Simulation summary

| Formula | Space group | Method | Result |
|---|---|---|---|
| langasite-type barium tantalum gallium silicate | - | r2SCAN meta-GGA | maximum electromechanical coupling coefficient k_t² 1.4 %; maximum longitudinal piezoelectric strain coefficient 5.4 pC/N; maximum longitudinal piezoelectric constant e33 0.47 C/m2; maximum effective transverse piezoelectric coefficient e31,f 0.67 C/m2; g33,max 51.1 mV m/N; maximum energy harvesting figure of merit e31,f²/ε 4.4 GPa |
| NaAs3F10 | #173 | r2SCAN meta-GGA | maximum electromechanical coupling coefficient k_t² 7.6 %; maximum longitudinal piezoelectric strain coefficient 19.0 pC/N; maximum longitudinal piezoelectric constant e33 0.29 C/m2; maximum effective transverse piezoelectric coefficient e31,f 0.16 C/m2; g33,max 337.4 mV m/N; maximum energy harvesting figure of merit e31,f²/ε 0.4 GPa |
| ordered Sn0.5Si0.5F3 | #1 | r2SCAN meta-GGA | maximum electromechanical coupling coefficient k_t² 40.3 %; maximum longitudinal piezoelectric constant e33 2.00 C/m2; k²_max (thickness-shear mode) 47.0 % |
| NaNO2 (sodium nitrite) | #44 | r2SCAN meta-GGA | maximum electromechanical coupling coefficient k_t² 1.1 %; maximum longitudinal piezoelectric strain coefficient 8.9 pC/N; maximum longitudinal piezoelectric constant e33 0.11 C/m2; g33,max 248.8 mV m/N; piezoelectric d coefficient for hydrostatic loading 1.9 pC/N; maximum shear-mode piezoelectric charge coefficient 21.9 pC/N |
| Cs2S3 | Cmc21 | r2SCAN+rVV10 | maximum electromechanical coupling coefficient k_t² 0.7 %; maximum longitudinal piezoelectric strain coefficient 7.9 pC/N; maximum longitudinal piezoelectric constant e33 0.09 C/m2; maximum effective transverse piezoelectric coefficient e31,f 0.17 C/m2; g33,max 142.3 mV m/N; maximum energy harvesting figure of merit e31,f²/ε 0.5 GPa |
| rhombohedral caesium lead fluoride | - | r2SCAN meta-GGA | maximum electromechanical coupling coefficient k_t² 12.5 %; maximum longitudinal piezoelectric constant e33 0.89 C/m2; maximum effective transverse piezoelectric coefficient e31,f 1.06 C/m2; maximum energy harvesting figure of merit e31,f²/ε 7.8 GPa; piezoelectric d coefficient for hydrostatic loading 9.3 pC/N; lowest principal piezoelectric d coefficient (E ∥ polar axis) -9.4 pC/N |
| Pr4O4Se3 | #38 | r2SCAN meta-GGA | maximum electromechanical coupling coefficient k_t² 4.2 %; maximum longitudinal piezoelectric constant e33 1.04 C/m2; maximum effective transverse piezoelectric coefficient e31,f 2.32 C/m2; maximum energy harvesting figure of merit e31,f²/ε 16.3 GPa; piezoelectric d coefficient for hydrostatic loading 0.6 pC/N; lowest principal piezoelectric d coefficient (E ∥ polar axis) -0.8 pC/N |
| MgS (magnesium monosulfide) | #216 | r2SCAN+rVV10 | maximum electromechanical coupling coefficient k_t² 2.5 %; maximum longitudinal piezoelectric strain coefficient 6.0 pC/N; maximum longitudinal piezoelectric constant e33 0.38 C/m2; g33,max 102.8 mV m/N; piezoelectric d coefficient for hydrostatic loading 0.0 pC/N; maximum shear-mode piezoelectric charge coefficient 10.4 pC/N |
| NaPO3NH3 (sodium hydrogen phosphoramidate) | #173 | r2SCAN meta-GGA | maximum electromechanical coupling coefficient k_t² 9.2 %; maximum longitudinal piezoelectric strain coefficient 8.8 pC/N; maximum longitudinal piezoelectric constant e33 0.49 C/m2; maximum effective transverse piezoelectric coefficient e31,f 0.04 C/m2; g33,max 204.3 mV m/N; maximum energy harvesting figure of merit e31,f²/ε 0.0 GPa |
| Li2SrSiS4 | #121 | r2SCAN meta-GGA | maximum electromechanical coupling coefficient k_t² 0.7 %; maximum longitudinal piezoelectric strain coefficient 3.5 pC/N; maximum longitudinal piezoelectric constant e33 0.21 C/m2; maximum effective transverse piezoelectric coefficient e31,f 0.45 C/m2; g33,max 43.9 mV m/N; maximum energy harvesting figure of merit e31,f²/ε 2.4 GPa |
| Ba(BH4)Br | #160 | r2SCAN+rVV10 | maximum electromechanical coupling coefficient k_t² 15.2 %; maximum longitudinal piezoelectric constant e33 0.51 C/m2 |
| hexagonal barium dichloride | - | r2SCAN meta-GGA | maximum electromechanical coupling coefficient k_t² 4.1 %; maximum longitudinal piezoelectric strain coefficient 16.6 pC/N; maximum longitudinal piezoelectric constant e33 0.47 C/m2; maximum effective transverse piezoelectric coefficient e31,f 0.71 C/m2; g33,max 162.9 mV m/N; maximum energy harvesting figure of merit e31,f²/ε 5.6 GPa |
| Rb3TbF6 | R3 | r2SCAN meta-GGA | maximum electromechanical coupling coefficient k_t² 13.5 %; maximum longitudinal piezoelectric strain coefficient 44.1 pC/N; maximum longitudinal piezoelectric constant e33 0.54 C/m2; maximum effective transverse piezoelectric coefficient e31,f 0.52 C/m2; g33,max 429.1 mV m/N; maximum energy harvesting figure of merit e31,f²/ε 3.0 GPa |
| BaBeSiO4 | Cm | r2SCAN meta-GGA | maximum electromechanical coupling coefficient k_t² 3.5 %; maximum longitudinal piezoelectric constant e33 0.76 C/m2; piezoelectric d coefficient for hydrostatic loading 3.3 pC/N |
| Rb2PbF6 (rubidium hexafluoroplumbate(IV)) | #159 | r2SCAN meta-GGA | maximum electromechanical coupling coefficient k_t² 4.0 %; maximum longitudinal piezoelectric constant e33 0.26 C/m2; maximum effective transverse piezoelectric coefficient e31,f 0.09 C/m2; maximum energy harvesting figure of merit e31,f²/ε 0.1 GPa; k²_max (thickness-shear mode) 1.5 % |
| NaSeO2F | #9 | r2SCAN meta-GGA | maximum electromechanical coupling coefficient k_t² 15.4 %; maximum longitudinal piezoelectric strain coefficient 21.6 pC/N; maximum longitudinal piezoelectric constant e33 0.69 C/m2; g33,max 307.2 mV m/N; piezoelectric d coefficient for hydrostatic loading 12.5 pC/N; maximum shear-mode piezoelectric charge coefficient 21.3 pC/N |
| NaMgCoH6 | F-43m | r2SCAN meta-GGA | maximum electromechanical coupling coefficient k_t² 0.0 %; maximum longitudinal piezoelectric strain coefficient 0.6 pC/N; maximum longitudinal piezoelectric constant e33 0.04 C/m2; maximum effective transverse piezoelectric coefficient e31,f 0.04 C/m2; g33,max 7.0 mV m/N; maximum energy harvesting figure of merit e31,f²/ε 0.0 GPa |
| RbHClF | #31 | r2SCAN meta-GGA | maximum electromechanical coupling coefficient k_t² 9.2 %; maximum longitudinal piezoelectric constant e33 0.26 C/m2; piezoelectric d coefficient for hydrostatic loading 14.7 pC/N |